DFT results

NbTiSi (space group Pnma, no. 62)
functional: r2SCAN meta-GGA
mean Bader basin volume (Ti): 11.4 Å³
mean Bader basin volume (Nb): 16.9 Å³
mean Bader basin volume (Si): 20.6 Å³

Al3Ga4AgSr2 (space group P-4m2, no. 115)
functional: r2SCAN meta-GGA
mean Bader basin volume (Sr): 19.4 Å³
mean Bader basin volume (Ag): 23.5 Å³
mean Bader basin volume (Ga): 26.7 Å³
mean Bader basin volume (Al): 14.8 Å³

La2RhPdGe4 (space group Amm2)
functional: r2SCAN meta-GGA
mean Bader basin volume (La): 22.3 Å³
mean Bader basin volume (Rh): 20.1 Å³
mean Bader basin volume (Pd): 20.2 Å³
mean Bader basin volume (Ge): 20.5 Å³

Sn3InNi4La2 (space group P-4m2, no. 115)
functional: r2SCAN meta-GGA
mean Bader basin volume (La): 22.4 Å³
mean Bader basin volume (Ni): 16.9 Å³
mean Bader basin volume (In): 21.1 Å³
mean Bader basin volume (Sn): 23.2 Å³

Ta4Ir2N (space group Fd-3m)
functional: r2SCAN meta-GGA
mean Bader basin volume (Ta): 13.2 Å³
mean Bader basin volume (Ir): 20.9 Å³
mean Bader basin volume (N): 10.4 Å³

ZnSr2Na2 (space group I4/mmm, no. 139)
functional: r2SCAN meta-GGA
mean Bader basin volume (Na): 28.9 Å³
mean Bader basin volume (Sr): 31.1 Å³
mean Bader basin volume (Zn): 67.2 Å³

MoHf (space group Imma, no. 74)
functional: r2SCAN meta-GGA
mean Bader basin volume (Hf): 15.7 Å³
mean Bader basin volume (Mo): 21.1 Å³

Al8Sr3Ba (space group P3m1, no. 156)
functional: r2SCAN meta-GGA
mean Bader basin volume (Ba): 26.4 Å³
mean Bader basin volume (Sr): 19.8 Å³
mean Bader basin volume (Al): 25.7 Å³

CuHoSb2 (space group P4/nmm, no. 129)
functional: r2SCAN meta-GGA
mean Bader basin volume (Ho): 17.1 Å³
mean Bader basin volume (Cu): 14.9 Å³
mean Bader basin volume (Sb): 29.0 Å³

Rb2TlFeO4 (space group I-4)
functional: r2SCAN+U
mean Bader basin volume (Rb): 24.9 Å³
mean Bader basin volume (Tl): 20.2 Å³
mean Bader basin volume (Fe): 10.1 Å³
mean Bader basin volume (O): 17.1 Å³

HgRbCsCl4 (space group P21/m, no. 11)
functional: r2SCAN+rVV10
mean Bader basin volume (Cs): 38.7 Å³
mean Bader basin volume (Rb): 28.2 Å³
mean Bader basin volume (Hg): 23.9 Å³
mean Bader basin volume (Cl): 34.2 Å³

Al3Zn3Sc2 (space group Pm, no. 6)
functional: r2SCAN meta-GGA
mean Bader basin volume (Sc): 11.6 Å³
mean Bader basin volume (Zn): 18.8 Å³
mean Bader basin volume (Al): 17.8 Å³